Calculated properties

According to r2SCAN+U, Fe3(P2O7)2 in P1 (remark: Some of its fitted couplings may be false, so none of these values can be relied on) has a Curie Weiss temperature of -43 K.

At the r2SCAN level, the ZnO(0001)/VPt3 interface shows an interface energy of 1.21 J/m².

According to r2SCAN, La3InGe2 in Immm has a permittivity at 633 nm (ε1) of 4.0 and a permittivity at 633 nm (ε2) of 17.

At the r2SCAN level, MgCuAl in Imma shows an electron-phonon coupling constant λ of 0.172 and an electrons' mean free path at 300 K of 28.28 nm.

According to r2SCAN + spin-orbit coupling, SrAg2S2 in P-3m1 has a undoped Seebeck coefficient with scattering by density of states (900 K) of -678 μV/K.

According to r2SCAN, FrCs2I3Cl6 in C2/m has a lowest optical phonon at the zone centre (negative if imaginary) of 33.01 cm⁻¹, a mean electronic relative permittivity of 3.219 and a long-wavelength refractive index (mean over directions) of 1.794.

At the DD-RSH-CAM level, Ag3SO4F in P-43m (-3% uniaxial strain along [110], other dimensions held) shows a calculated band gap of 4.73 eV.

At the r2SCAN level, Zn2ScO2(PO4) in C2/c shows a volume of 11.5 Å³/atom.

According to r2SCAN+rVV10, Tl2TiI5Br in I4mm has a nearest neighbours (Ti–Br) of 2.45 Å, a nearest neighbours (Ti–I) of 2.70 Å and a nearest neighbours (Tl–I) of 3.71 Å.

At the r2SCAN and r2SCAN+rVV10 level, Sb2TeS2 in C2/m shows an electronic permittivity of 11.8, an ionic permittivity of 28.1, a refractive index of 3.44, a birefringence of 1.623, a reflectance below the gap of 0.302 and an electronic polarisability of 28.2 Å³ per formula unit.

At the r2SCAN+rVV10 level, BaScTe2F in P4/mmm shows an energy above hull of 55 meV/atom, a cohesive energy of 4.89 eV/atom, a density of 5.42 g/cm³ and a formation energy with spin-orbit coupling of -2.422 eV/atom.

At the r2SCAN+rVV10 level, the neutral point defect V_Sc (site 2 of 2) in Sc2In3Ga3N8 in Cm (calculated in a cell of 32 atoms) (remark: doubtful: the cell, or its vacuum, may be too small for this result) shows a net spin moment of the cell of 1 μB and a largest spin moment on one atom of 0.668 μB.

Experimentally, CuGaS2 (I-42d) has a band gap of 2.4 eV. Experimentally, CuGaS2 (phase not stated) has a band gap of 2.5 eV (single crystal, approximate). According to HSE06, CuGaS2 in Pmn21 has a calculated least direct gap of 0.80 eV, a calculated band gap with spin-orbit coupling of 0.72 eV and a calculated least direct gap with spin-orbit coupling of 0.80 eV.

According to r2SCAN+rVV10, RbNa3Ga4Se6 in C2/m has a band centre from the valence band top (filled shells, Se 4p) of -2.37 eV.

At the r2SCAN level, Rb2Tl2ZnF6 in C2/m shows a calculated least direct gap of 4.15 eV and a calculated band gap with spin-orbit coupling of 3.86 eV.

According to r2SCAN+rVV10, Ca2NiRh in R3m has a unscreened plasma energy of free electrons of 3.14 eV, a least unscreened plasma energy over polarisations of 2.94 eV, a lowest plasmon of 9.47 eV, a sunlight absorbed by an opaque piece of 49 %, a daylight through a 10 nm film of 30 % and a width of hyperbolic range of 0.00 eV.

According to r2SCAN, Cs2AgFeCl6 double perovskite (110) (10.7 Å thick layer) (remark: not the ground state) has a surface electron affinity of 5.46 eV.

At the r2SCAN level, La8Rh2C in C2/m shows a site moments (C) of -0.05 μB.

According to r2SCAN and r2SCAN+rVV10, MgZnTe2 in P-4m2 has a highest polar longitudinal frequency of 306 cm-1.

At the r2SCAN level, MoMnCrO6 in P312 (remark: not the ground state) shows a net moment of 0.78 μB/atom.

At the r2SCAN + spin-orbit coupling level, NbVS4 in Cmm2 shows a magnetic anisotropy constant of 0.0027 MJ/m³ and a magnetic anisotropy energy of 0.0019 meV per magnetic atom.

According to r2SCAN, LaYCu2O2Se2 in P4mm has a mean phonon frequency (La) of 138 cm-1, a mean phonon frequency (Y) of 167 cm-1, a mean phonon frequency (Cu) of 89 cm-1, a mean phonon frequency (O) of 401 cm-1 and a mean phonon frequency (Se) of 139 cm-1.

According to r2SCAN+rVV10, C14H15N5O6 in Pc has a mean Bader basin volume (C) of 9.2 Å³, a mean Bader basin volume (H) of 5.4 Å³, a mean Bader basin volume (O) of 17.0 Å³ and a mean Bader basin volume (N) of 12.1 Å³.

At the r2SCAN level, SmPdIn in P-62m shows a phonon-limited resistivity at 300 K along the best direction in r2SCAN, with any correction for spin-orbit coupling of 42.30 μΩ cm.

At the OFR2 level, A15 V3Au in Pm-3n (+2.4% biaxial strain in the (001) plane) (remark: doubtful: the average over energy may be far from the value at the Fermi level itself, and can even change the other way) shows a density of states within about 0.2 eV of the Fermi level of 1.740 states/eV per atom.

According to r2SCAN, VNiAs2 in Pnma has a reflectance (450 nm) of 47 %, a reflectance (550 nm) of 49 %, a reflectance (633 nm) of 51 % and a reflectance (650 nm) of 51 %.

According to PBEsol+DMFT, La2Cu2O5 in Pbam has a largest lasting moment of a d shell in the paramagnet of 0.781 μB and a largest instantaneous moment of a d shell of 0.921 μB.

At the r2SCAN level, Ra2CeIrO6 in Fm-3m shows a magnetisation of 0.076 T and a spin polarisation at Fermi level of -100 %.

At the HSE06 + spin-orbit coupling level, valence-band holes in Ga2Te3 in Cc shows a Seebeck coefficient at 300 K (doping 1e+18 per cm³) of 375 μV/K, a Seebeck coefficient at 300 K (doping 1e+19 per cm³) of 194 μV/K, a Seebeck coefficient at 300 K (doping 1e+20 per cm³) of 75 μV/K and a Seebeck coefficient at 300 K (doping 1e+21 per cm³) of 32 μV/K.

At the HSE06 level, Ag2PdO2 in Immm shows a calculated least direct gap of 2.24 eV and a calculated band gap with spin-orbit coupling of 1.11 eV.

At the SG4 level, Ba6PdN in C2/m shows a density of states within about 0.4 eV of the Fermi level of 1.056 states/eV per atom.

At the r2SCAN level, SrBiO(BO3) in P21/c shows a bulk modulus of 85 GPa.